Computed values

Compound & Symmetry & Case & Functional & Remark & Result & lab value \\
\hline
beta-magnesium arsenide & - & - & PBEsol on HSE06 bands with spin–orbit coupling & - & orientation-averaged electron mobility at 300 K 189.7 cm²/Vs; basal-plane electron mobility at 300 K 179.3 cm²/Vs; μe,∥c (300 K) 210.6 cm²/Vs; μp at 300 K (isotropic average) 140.6 cm²/Vs; basal-plane hole mobility at 300 K 55.05 cm²/Vs; mobility of holes in the c direction at 300 K 311.8 cm²/Vs & - \\
AlxSc1−xN (x = 0.933) & P6_3mc & random alloy & DFT-HSE06 & - & calculated band gap with SOC 5.49 eV & - \\
lithium oxide (11-20) & P-3 & - & DFT-r2SCAN & perhaps lowered by a distortion & surface energy γ 0.69 J/m² & - \\
Al3 Cs2 Cu1 F12 & R-3m & - & DFT-r2SCAN & - & F 2p orbital occupancy per atom 5.7; F 2p-band center vs. VBM (occupied states) -7.54 eV & - \\
cubic CuBr(110)/tetragonal InGaP2(100) [zincblende (110)] & - & - & r2SCAN+rVV10 with dielectric-dependent hybrid r2SCAN band edges & not checked against measurements & valence band lineup (CuBr measured from InGaP2) -0.44 eV; conduction band lineup (CuBr measured from InGaP2) 0.33 eV & - \\
Ba2 La1 O6 Ru1 & R-3 & +1.5% equibiaxial strain in (0001) & DFT-PBEsol & not the ground state & lowest zone-center optical phonon frequency (negative if imaginary) 75.70 cm^-1 & - \\
F2 O3 Te2 & P-1 & - & DFT-HSE06 & - & calculated minimum vertical gap between the valence and conduction bands 4.82 eV & - \\
Al1 Ir1 Li1 Ta1 & F-43m & pressure: 12 GPa & vdW-DF3-opt1 & - & volume 13.6 Å³/atom & - \\
magnesium molybdate & C2/c & - & DFT-PBEsol & - & ΔEf -2.27 eV atom⁻¹ & MgMoO4 (C2/m): formation enthalpy = -329.9 kcal/mol (298 K) \\
hexagonal MnSb(10-11)/tetragonal Nd2O2Te(101) stack & - & - & r2SCAN+rVV10 & this method failed a lab check: work of separation & interface separation energy 1.73 J/m² & - \\
Al3 B5 P1 Sb7 & Pmm2 & -2.4% [100] uniaxial strain & vdW-DF2 & - & density of states N(E) averaged over approximately EF ± 0.4 eV 0.092 states/eV per atom & - \\
Bi2 Pb1 Zn1 & I-42d & - & DFT-PBEsol & - & volume 35.4 Å³/atom & - \\
Cr1 La1 Mo1 O6 & P-31c & - & r2SCAN+U & - & Cr NQCC (absolute value) 0.100 MHz; Cr NQR frequency ν_NQR (highest line) 0.050 MHz; Mo-site Vzz 2.70 ×10²¹ V/m²; η of the EFG at Mo 0.00; Mo NQCC (absolute value) 1.44 MHz; Mo NQR frequency ν_NQR (highest line) 0.432 MHz & - \\
lanthanum tantalate & Pbca & +1.2% equibiaxial strain in (001) & DD-r2SCANH & - & calculated direct gap Eg,dir 5.001 eV & - \\
O7 Sb4 & P-1 & - & DFT-r2SCAN & - & C44 50.7 GPa; C55 47.7 GPa; C66 36.0 GPa; C14 2.2 GPa; C15 1.6 GPa; C16 -5.5 GPa & - \\
Al4 C1 Cl6 O1 & R3m & pressure: 1 GPa & HSE06+D3 & - & relative volume change -7.864 % & - \\